First-principles data

## Sr$_2$Pt$_2$O$_7$ [Fd$\bar{3}$m, No. 227]
DFT-HSE06 results
maximum absolute site-projected moment within O spheres: 0.44 μB
maximum absolute site-projected moment within Pt spheres: 0.29 μB

## cubic AlP(110) covered by cubic SiGe(110)
r²SCAN+rVV10 results
interface separation work (W$_{sep}$): 2.57 J/m2
minimum atom–atom separation across the interface: 2.29 Å

## YMgCuP$_2$ [P3m1, No. 156]
DFT-r2SCAN results
root-mean-square displacement of Y along one axis at 0 K: 0.039 Å
root-mean-square displacement of Mg along one axis at 0 K: 0.056 Å
root-mean-square displacement of Cu along one axis at 0 K: 0.054 Å
root-mean-square displacement of P along one axis at 0 K: 0.049 Å

## In2Te3 [I41md], F on Te's site, site 8b at 0 0.24 0.23
DFT-HSE06 results
E(1-/1+) - E$_{VBM}$: 0.98 eV
E$_{CBM}$ - E(1-/1+): 0.94 eV

## Pb15TiO17 [Pmm2]
r²SCAN+rVV10 and r²SCAN results
C$_{44}$: 25.5 GPa
C$_{55}$: 24.1 GPa
C$_{66}$: 64.5 GPa

## GdCu$_2$Ge$_2$ [I4/mmm, No. 139], (100) facet, 8.1 Å thick film
DFT-r2SCAN results
vacuum work function: 4.38 eV

## P-4m2 Si3Ge(110) [diamond structure (100)] on Fd-3m Si(100), fit 2
r²SCAN+rVV10 with HSE06 band edges results
remark: not checked against measurements
valence band step from Si to Si$_3$Ge: 0.26 eV
conduction band step from Si to Si$_3$Ge: -0.03 eV
experimental value: the interface of Si with Si0.75Ge0.25: valence band offset 180 meV (Si0.75Ge0.25's edge is the higher, film, strained, on unstrained Si (y = 0), error 60 meV, in situ x-ray photoemission), conduction band offset 0 eV (in size, film, strained, on unstrained Si (y = 0), error 60 meV, in situ x-ray photoemission)

## TiVGaC [P$\bar{3}$m1, No. 164]
phonons alone in r²SCAN, at 300 K results
r2SCAN electron mean free path at 300 K, including any spin-orbit correction: 9.2 nm
intrinsic (phonon-limited) resistivity ρ$_e$-ph at T = 300 K (r²SCAN plus SOC correction, if any): 32.00 μΩ·cm

## CaMgCu$_{17}$ [R3m, No. 160]
DFT-r2SCAN results
NN Cu–Cu separation: 2.41 Å
distance between the nearest magnesium and copper atoms: 2.94 Å
distance between the nearest calcium and copper atoms: 2.98 Å

## CaSc$_2$Po$_4$ [P2/m, No. 10]
r²SCAN+rVV10 results
hole eff. mass (a direction): 0.21 m_e
m$_h$* (∥ b): 0.23 m_e
hole effective mass m$_h$* normal to the (001) plane: 0.77 m_e

## Mg$_4$Hf$_4$Cu$_3$AgCd$_4$ [P$\bar{4}$3m, No. 215]
PET-MAD-S 1.6 (machine-learned potential) results
polycrystalline P-wave velocity: 4.095 km/s
v$_t$ (polycrystal): 2.090 km/s
Debye characteristic temperature from elastic data: 264.7 K

## Hf6CrGa2 [P-62m]
DFT-r2SCAN results
Drude plasma energy ħΩ_p: 2.22 eV
root-mean-square Fermi velocity: 2.46 ×10⁵ m/s
ρλ: 26.8 ×10⁻¹⁶ Ω m²
minimum plasma frequency: 1.67 eV
max. plasma freq.: 3.03 eV
product of resistivity and electron mean free path along the most favourable axis: 16.5 ×10⁻¹⁶ Ω m²